* BiSbSnTe₄, 2D form: PW91 electron affinity 4.43 eV
* Au₃CsZn₄ (space group #123): DFT-r2SCAN density 8.57 g/cm³, cohesive energy 2.28 eV/atom, states at Fermi level 0.326 per eV per atom